Task: estimate the r2SCAN result for La5InAl2 in I4/mcm.
Answer: EFG asymmetry parameter η at the In site 0.00

Task: estimate the r2SCAN result for LaZrPt in P4/nmm.
Answer: EFG asymmetry parameter η at the La site 0.00, electric field gradient (EFG) Vzz at zirconium nuclei 5.52 ×10²¹ V/m² and EFG asymmetry parameter η at the Zr site 0.00

Task: estimate the r2SCAN result for Sr4Ca in C2/m.
Answer: EFG asymmetry parameter η at the Ca site 0.59

Task: estimate the r2SCAN result for BaMgGe in P4/nmm.
Answer: EFG asymmetry parameter η at the Ge site 0.00, magnitude of CQ(Ge) 12.4 MHz and position of the highest-frequency peak in the germanium NQR spectrum 2.06 MHz

Q: What does r2SCAN give for LiAlCr4S8 in F-43m?
A: The EFG asymmetry parameter η at the Cr site is 0.34, the magnitude of CQ(Cr) is 2.05 MHz and the position of the highest-frequency peak in the chromium NQR spectrum is 1.04 MHz.

Q: What does r2SCAN+U give for Rb2LiVF6 in Fm-3m?
A: The EFG asymmetry parameter η at the V site is 0.00, the magnitude of CQ(V) is 10.6 MHz, the position of the highest-frequency peak in the vanadium NQR spectrum is 2.26 MHz, the electric field gradient (EFG) Vzz at fluorine nuclei is 6.84 ×10²¹ V/m² and the EFG asymmetry parameter η at the F site is 0.30.

Q: What does r2SCAN give for CoRu5Ir6 in Immm?
A: The EFG asymmetry parameter η at the Co site is 0.38.

Task: estimate the r2SCAN result for LiTi2(PO4)3 in R-3c.
Answer: EFG asymmetry parameter η at the P site 0.11

Task: estimate the r2SCAN result for CaLa2O4 in Fd-3m.
Answer: EFG asymmetry parameter η at the O site 0.00, magnitude of CQ(O) 0.728 MHz and position of the highest-frequency peak in the oxygen NQR spectrum 0.218 MHz

Task: estimate the r2SCAN result for HfPt5Sb in P4/mmm.
Answer: EFG asymmetry parameter η at the Hf site 0.00, electric field gradient (EFG) Vzz at antimony nuclei -1.22 ×10²¹ V/m² and EFG asymmetry parameter η at the Sb site 0.00

Q: What does r2SCAN give for HfAuIn in I4/mmm?
A: The EFG asymmetry parameter η at the Hf site is 0.00, the electric field gradient (EFG) Vzz at indium nuclei is -16.0 ×10²¹ V/m² and the EFG asymmetry parameter η at the In site is 0.00.

Q: What does r2SCAN give for HfRhIrSn in I-4m2?
A: The EFG asymmetry parameter η at the Hf site is 0.00, the electric field gradient (EFG) Vzz at rhodium nuclei is -5.33 ×10²¹ V/m² and the EFG asymmetry parameter η at the Rh site is 0.00.

Task: estimate the r2SCAN+rVV10 result for K2LiEuCl6 in Fm-3m.
Answer: EFG asymmetry parameter η at the Cl site 0.25, magnitude of CQ(Cl) 6.39 MHz and position of the highest-frequency peak in the chlorine NQR spectrum 3.23 MHz

Q: What does r2SCAN give for HgCo2S4 in Fd-3m?
A: The EFG asymmetry parameter η at the S site is 0.00, the magnitude of CQ(S) is 5.05 MHz and the position of the highest-frequency peak in the sulfur NQR spectrum is 2.52 MHz.

Q: What does r2SCAN give for Mg3HfPt12 in P4/mmm?
A: The EFG asymmetry parameter η at the Hf site is 0.00.

Task: estimate the r2SCAN result for Y3Ir7B2 in R-3m.
Answer: EFG asymmetry parameter η at the B site 0.00